DFT results

Na2Ti3O7 (P21/m), at 300 K
functional: r²SCAN
50% quantile of the κL-weighted phonon frequency distribution: 88 cm⁻¹
90% quantile of the κL-weighted phonon frequency distribution: 478 cm⁻¹

Na2NpGeTe4 (#10)
functional: r²SCAN+rVV10 shifted to the HSE06 gap
refractive index at 589 nm nearly normal to the ab plane: 3.14
refractive index n at 4° from [100] (λ = 589 nm): 3.71
refractive index nb at 589 nm: 3.92

NiFe2Se4 (#12)
functional: GGA-PBEsol
atomic volume: 15.5 Å³/atom

Ba5Bi4 (Cmce)
functional: SevenNet-0+D3(BJ) (machine-learned potential)
Voigt–Reuss–Hill shear modulus: 7.62 GPa
polycrystalline Young's modulus (Hill): 20.71 GPa
ν (Hill average): 0.359
longitudinal sound velocity vl (polycrystalline): 2.294 km/s
vt (polycrystal): 1.076 km/s
θD from the mean sound velocity: 103.2 K

SrZn3In9 (C2/m)
functional: r²SCAN
nearest-neighbour Zn–In distance: 2.79 Å
dNN(Zn–Zn): 2.79 Å
nearest-neighbour Sr–In distance: 3.64 Å

TlAgCrCl6 (#5)
functional: r²SCAN+U+rVV10
energy separation to the next valence band of the same spin: 0.11 eV

HoRh (#221)
functional: r²SCAN
Drude plasma energy: 4.7 eV
⟨v_F²⟩^(1/2): 0.61 ×10⁶ m/s
density of states at the Fermi level for both spins: 0.43 per eV per atom
electron–phonon mass-enhancement parameter λ: 0.11
electron–phonon transport coupling constant λtr: 0.11
λtr-weighted median phonon energy: 9.1 meV

HfAu2 (#139)
functional: r²SCAN
EFG asymmetry parameter η at the Hf site: 0.00

InxAl1−xN (x = 0.375)/GaN, (0001) orientation, at the in-plane lattice constant of ZnO
functional: HSE06+SOC
calculated bandgap of GaN: 3.04 eV

YAl (#63)
functional: r²SCAN
imaginary part of the interband dielectric function at 3 eV: 11
imaginary part of the interband dielectric function at 5 eV: 7.9

Sn2CSi5 (#35)
functional: GGA-PBEsol
lowest Γ-point phonon frequency excluding acoustic modes (imaginary reported as negative): 72.45 cm⁻¹

C11H12Cl2N2OS (#2)
functional: r²SCAN+rVV10
EFG tensor eigenvalue Vzz for O: -15.2 ×10²¹ V/m²
EFG asymmetry parameter η at the O site: 0.14
O quadrupolar coupling constant CQ (absolute value): 9.39 MHz
O NQR frequency ν_NQR (highest line): 2.81 MHz
EFG tensor eigenvalue Vzz for S: 20.1 ×10²¹ V/m²
EFG asymmetry parameter η at the S site: 0.82